DFT results

intermetallic Cu3Au2Al2 (space group C2/m) by r2SCAN → energy above hull 58 meV/atom, cohesive energy 3.88 eV/atom, states at Fermi level 0.26 per eV per atom, unenhanced Sommerfeld coefficient 4.27 mJ/(mol K²), density 10.75 g/cm³, formation energy with spin-orbit coupling -0.229 eV/atom
intermetallic Co5PdPt2 (space group I4/mmm) by r2SCAN → energy above hull 72 meV/atom, cohesive energy 4.92 eV/atom, states at Fermi level 0.94 per eV per atom, unenhanced Sommerfeld coefficient 17.76 mJ/(mol K²), density 12.93 g/cm³, formation energy with spin-orbit coupling -0.031 eV/atom
intermetallic Cu12Ga3Al (space group P4/mmm) by r2SCAN → energy above hull 10 meV/atom, cohesive energy 3.80 eV/atom, states at Fermi level 0.27 per eV per atom, unenhanced Sommerfeld coefficient 10.4 mJ/(mol K²), density 8.55 g/cm³
intermetallic La2Pd3Ga9 (space group C2/c) by r2SCAN → energy above hull 52 meV/atom, cohesive energy 3.92 eV/atom, states at Fermi level 0.36 per eV per atom, unenhanced Sommerfeld coefficient 11.9 mJ/(mol K²), density 8.01 g/cm³